Calculated properties

Calculations on Zr₃SnO₈ [Cmmm, #65] with r²SCAN yield a unit cell volume of 304.8 Å³ and a number of formula units Z of 2. Calculations on Al₇AsSb₆ [I-4m2, #119] with PET-OMAD-S (machine-learned potential) yield a conventional cell volume (Z = 2) of 788.8 Å³. With rev-vdW-DF2, we obtain for GeSiC2 [P-6m2] a unit cell volume of 60.22 Å³, a number of formula units Z of 1 and a volume per atom of 15.06 Å³. With r2SCAN0, we obtain for RbTlCu₂H₄ [F-43m, #216] a volume of the conventional unit cell of 450.8 Å³, a number of atoms in the cell of 32 and a volume per atom of 14.09 Å³. With HSE06, we obtain for V₂Ni [P-3m1, #164] a cell volume of 72.50 Å³ and a number of atoms in the cell of 6. With PBEsol, we obtain for Ba₅Ge₃ [P4/ncc, #130] a unit cell volume (Z = 4) of 1154 Å³. Calculations on TaCu [P-6m2, #187] with PBE yield a volume of the unit cell of 31.39 Å³ and a number of formula units Z of 1. With r²SCAN, we obtain for LaYBi [I4/mmm] a cell volume (Z = 4) of 372.9 Å³ and a volume per atom of 31.07 Å³. Calculations on Cu2V3S6Te [P-62m] with r²SCAN yield a unit cell volume of 200.1 Å³ and a number of atoms in the cell of 12. With r2SCAN+rVV10, we obtain for Li₃B₄N₄ [Immm, #71] a unit cell volume (22 atoms) of 189.9 Å³. Calculations on orthorhombic lanthanum gallium oxide with B3LYP yield a volume of the conventional unit cell (Z = 4) of 244.2 Å³. Calculations on (C4H8O2)(Br2) [C2/m] with r²SCAN yield a volume of the unit cell (Z = 2) of 369.3 Å³. Calculations on Co₅Pt₆Cu [Cmmm, #65] with PET-OMat-S (machine-learned potential) yield a unit cell volume (24 atoms) of 325.0 Å³ and a volume per atom of 13.54 Å³. Calculations on ZrNbO₃N [Pca2₁, #29] with HSE06 yield a unit-cell volume of 257.5 Å³, a number of atoms in the cell of 24 and a volume per atom of 10.73 Å³. With r²SCAN, we obtain for K₂Cu₉S₆ [Cm, #8] a unit cell volume (Z = 2) of 594.0 Å³ and a volume per atom of 17.47 Å³. Calculations on HfZrVN₂ [R3m, #160] with MS0 yield a unit-cell volume (hexagonal axes, Z = 3) of 188.1 Å³ and a volume per atom of 12.54 Å³. With CHGNet 0.3.0 (machine-learned potential), we obtain for Na3Ag2 [P4/mmm] a cell volume V (Z = 2) of 257.6 Å³ and a volume per atom of 25.76 Å³. Calculations on BaAg2Sn [R-3m] with SevenNet-0 (machine-learned potential) yield a volume of the unit cell (hexagonal axes) of 349.3 Å³ and a number of formula units Z of 3. With PBEsol, we obtain for LaYCu₄ [F-43m, #216] a unit cell volume of 409.0 Å³ and a number of atoms in the cell of 24. Calculations on MoP2 [Cmc21] with PBEsol yield a unit-cell volume (12 atoms) of 172.8 Å³ and a volume per atom of 14.40 Å³. Calculations on TaCoNi₂ [P4/mmm, #123] with SevenNet-l3i5 (machine-learned potential) yield a volume of the unit cell of 49.37 Å³ and a number of atoms in the cell of 4. Calculations on ZrSn₂CuN [P4/mmm, #123] with PET-OMAD-S (machine-learned potential) yield a unit cell volume of 93.29 Å³, a number of formula units Z of 1 and a volume per atom of 18.66 Å³. Calculations on La₆Nb₅SiO₂₄ [P-1, #2] with r²SCAN yield a unit cell volume of 999.4 Å³, a number of atoms in the cell of 72 and a volume per atom of 13.88 Å³. Calculations on ZnIn [Pmma] with BLYP (remark: doubtful: it relaxed to a cell whose proportions differ from the given one's by over 8%) yield a cell volume (Z = 2) of 100.6 Å³.